Computed values

L11 PtCo by MEAM (force field) → volume of the unit cell (hexagonal axes) 81.72 Å³, number of atoms in the cell 6
dicobalt boride in I4/mcm by optB88-vdW → volume of the unit cell (Z = 4) 104.4 Å³
Ni7AgCuSn3 in Imm2 by MACE-MPA-0 (machine-learned potential) → volume of the unit cell (24 atoms) 329.6 Å³
tantalum pentoxide in Cmmm by PET-MAD-S 1.6 (machine-learned potential) → volume of the unit cell (Z = 2) 193.0 Å³